Computed values

CuAu-I ordered GaInAs2, beryllium replacing gallium, an ordered alloy by DFT-HSE06 (remark: shallow levels aren't counted) → only stable charge state -1 e
wurtzite zinc oxide, pair made of aluminum replacing zinc and aluminum replacing zinc by DFT-HSE06 (remark: shallow levels aren't counted) → only stable charge state 2 e